Simulation summary

CdHg3SSe2Te in Cm; rev-vdW-DF2; unit-cell volume: 495.0 Å³; number of atoms in the cell: 16
SrPd5Bi2 in Immm; MACE-MPA-0 (machine-learned potential); volume of the unit cell (16 atoms): 350.4 Å³